Task: estimate the DFT (r2SCAN) result for PtRuTe4 in Pmn21.
Answer: ΔHf -0.3 eV/atom